[PBEsol] V5MnB8 (C2): shortest bond length from B to its first coordination sphere = 1.727 Å, distance from B to its farthest first-shell neighbor = 1.755 Å